DFT results

[PBEsol+DMFT] NiPTa (space group Pnma), (010) facet, d_slab = 5.3 Å: Sommerfeld coefficient γ = 7.476 mJ/(mol K²)
[PBEsol+DMFT] Co4PtAl5 (space group P4/mmm): Sommerfeld coefficient γ = 8.70 mJ/(mol K²)
[DFT (r2SCAN)] AlSr2Zn3 (space group P-6m2): convex hull distance ΔE_hull = 21 meV/atom, cohesion energy = 2.18 eV atom⁻¹, Fermi-level density of states = 0.64 per eV per atom, band value of the electronic specific heat coefficient = 9.06 mJ/(mol K²), mass density = 4.32 g/cm^3
[DFT (r2SCAN)] Hf4MnIr3 (space group I4/mmm): convex hull distance ΔE_hull = 68 meV/atom, cohesion energy = 7.03 eV atom⁻¹, Fermi-level density of states = 0.46 per eV per atom, band value of the electronic specific heat coefficient = 8.64 mJ/(mol K²), mass density = 16.4 g/cm^3, formation energy per atom including spin-orbit coupling = -0.786 eV atom⁻¹
[r2SCAN+rVV10] Ag6Te2Se (space group C2/c): convex hull distance ΔE_hull = 67 meV/atom, cohesion energy = 3.00 eV atom⁻¹, Fermi-level density of states = 0.016 per eV per atom, band value of the electronic specific heat coefficient = 0.36 mJ/(mol K²), mass density = 8.07 g/cm^3, formation energy per atom including spin-orbit coupling = -0.026 eV atom⁻¹
[r2SCAN+rVV10] P4Sr5 (space group Cmce): vibrational entropy at 50 K = 36.0 J/(mol K), vibrational entropy at 100 K = 113.4 J/(mol K), vibrational entropy at 200 K = 236.7 J/(mol K), vibrational entropy at 298 K = 319.5 J/(mol K), vibrational entropy at 600 K = 471.6 J/(mol K), vibrational entropy at 1000 K = 585.0 J/(mol K)
[DFT (r2SCAN)] ZrSi2 (zirconium disilicide) (space group Pnma): convex hull distance ΔE_hull = 64 meV/atom, cohesion energy = 5.60 eV atom⁻¹, Fermi-level density of states = 0.13 per eV per atom, band value of the electronic specific heat coefficient = 0.93 mJ/(mol K²), mass density = 4.80 g/cm^3 [experiment: ZrSi2 (Cmcm): density 4.9 g/cm³ (theoretical density)]
[r2SCAN+rVV10] amorphous In40Sn29Ge19Zn12 oxide (remark: a learned potential made the glass): vibrational entropy at 300 K = 2.51 k_B per atom, E_ZPE = 66.7 meV/atom
[PBEsol+DMFT] Ni3V2 (space group Cmcm), (001) facet, d_slab = 8.2 Å: Sommerfeld coefficient γ = 35.695 mJ/(mol K²)
[DFT (r2SCAN)] As4SiZn3 (space group Pmn21): convex hull distance ΔE_hull = 110 meV/atom, cohesion energy = 2.71 eV atom⁻¹, Fermi-level density of states = 0.46 per eV per atom, band value of the electronic specific heat coefficient = 8.64 mJ/(mol K²), mass density = 5.01 g/cm^3
[DFT (r2SCAN)] AgIn2 in which palladium replaces 1 of 8 silver atoms: ΔV/V on formation from the elements = -4.61 %, energy of formation ΔE_f = -0.0924 eV/atom, energy relative to the lowest-energy decomposition products = 0.0098 eV/atom
[DFT (r2SCAN)] amorphous Zr53B25Nb22 (remark: a learned potential made the glass): DOS(E_F) = 0.79 per eV per atom, bare linear-in-T coefficient of the electronic specific heat = 2.3 ×10⁻⁴ k_B/K per atom
[PBEsol+DMFT] Co2Ni3Ru (space group P4/mmm): Sommerfeld coefficient γ = 84.12 mJ/(mol K²)
[DFT (r2SCAN)] AuNbRhTi (space group P4mm): convex hull distance ΔE_hull = 92 meV/atom, cohesion energy = 5.44 eV atom⁻¹, Fermi-level density of states = 1.02 per eV per atom, band value of the electronic specific heat coefficient = 9.60 mJ/(mol K²), mass density = 11.34 g/cm^3, formation energy per atom including spin-orbit coupling = -0.460 eV atom⁻¹
[DFT (r2SCAN)] melt-quenched amorphous FeSiB (atomic ratio Fe:Si:B = 73:13:14) (remark: a learned potential made the glass): vibrational entropy at 300 K = 2.96 k_B per atom, E_ZPE = 49.1 meV/atom
[DFT (r2SCAN)] CoRh2Sn (space group I4/mmm): bulk modulus K_0 in the static approximation = 198 GPa, isobaric heat capacity at 300 K = 99.2 J/(mol K), specific heat c at T = 300 K = 0.259 J/g·K, electronic part of the specific heat = 0.8 J/(mol K)